DFT results

Rh₈Al₅Ga₃ (space group R3) was studied in PBEsol, where its unit cell volume (hexagonal axes) equals 658.3 Å³ and its number of formula units Z equals 3.

PtCu₂ (space group C2/m) was studied in optB88-vdW, where its unit cell volume (Z = 4) equals 159.8 Å³ and its volume per atom equals 13.31 Å³.

Within r²SCAN, ZnGePAs (space group R3m) is found to have a unit cell volume (hexagonal axes) of 256.7 Å³ and a number of formula units Z of 3.

Pt₂Pd (space group Fmmm) was studied in MACE-MPA-0 (machine-learned potential), where its cell volume (12 atoms) equals 186.7 Å³ and its volume per atom equals 15.56 Å³.